Computed values

Q: What does BLYP give for GdFe3(BO3)4 (R32) (remark: in its own antiferromagnetic order)?
A: The total magnetic moment per formula unit is 0.00 μB.

Q: What does r2SCAN give for In5Pd7 (C2/m, no. 12)?
A: The total magnetic moment per formula unit is 0.00 μB.

Q: What does r2SCAN give for AlCdGe3Si3AsS (R3m, no. 160)?
A: The total magnetic moment per formula unit is 0.00 μB.

Q: What does HSE06 give for GdInAl3 (I4mm) (remark: not the ground state)?
A: The total magnetic moment per formula unit is 7.40 μB.

Task: estimate the r2SCAN result for LuAu3 (Pmmn).
Answer: total magnetic moment per formula unit 0.00 μB

Task: estimate the r2SCAN result for NaMn(SeO4)2 (C2/m).
Answer: total magnetic moment per formula unit 0.00 μB

Q: What does PBE give for IrCaSi3 (I4mm, no. 107)?
A: The total magnetic moment per formula unit is 0.00 μB.

Task: estimate the r2SCAN+rVV10 result for Ta2Co2InSb (P-4m2).
Answer: total magnetic moment per formula unit 0.00 μB

Task: estimate the r2SCAN+rVV10 result for TiGeSi (Cmcm).
Answer: total magnetic moment per formula unit 0.00 μB

Task: estimate the r2SCAN result for Al2AgPtTi2 (P-6m2, no. 187).
Answer: total magnetic moment per formula unit 1.8 μB

Q: What does r2SCAN give for WUBaO7 (Cmcm, no. 63)?
A: The total magnetic moment per formula unit is 0.00 μB.

Task: estimate the r2SCAN result for TaWCoPb (I4/mmm) (remark: the magnetic order is undecided).
Answer: total magnetic moment per formula unit 0.00 μB